Computed values

## Ni2Ir [Cmcm]
r2SCAN meta-GGA results
net moment: 2.0 μB/formula unit

## CsYMn2O6 [P-6m2]
DFT (PBE) results
remark: another spin order may be lower
magnetic moment per formula unit: 5.93 μB

## K8TaMo7O24 [P4/mmm]
r2SCAN meta-GGA results
total magnetic moment: 0.00 μB per formula unit

## ZrMnPt [P4/nmm]
MS2 results
remark: not the ground state
magnetic moment per formula unit: 4.48 μB

## Ni6AgSb [P-6m2]
DFT (PBEsol) results
remark: another spin order may be lower
magnetic moment: 0.84 μB per formula unit

## Pd2InSe3 [P-3m1]
r2SCAN meta-GGA results
total spin moment per formula unit: 0.00 μB

## YbBiO4 [P2/c]
r2SCAN meta-GGA results
net moment per formula unit: 0.00 μB

## K2AsF5 [Cmcm]
r2SCAN meta-GGA results
net magnetic moment: 0.00 μB per formula unit

## Ca2AuBi [P21/m]
r2SCAN meta-GGA results
net moment: 0.00 μB/formula unit

## SrCoCuGe2 [I-4m2]
r2SCAN meta-GGA results
net moment per formula unit: 0.00 μB

## Mn3PtPdNi7 [Fmmm]
DFT (PBEsol) results
remark: another spin order may be lower
total magnetic moment per formula unit: 13.78 μB

## Ba2Ti6O11N2 [Cm]
r2SCANh results
magnetic moment: 0.00 μB per formula unit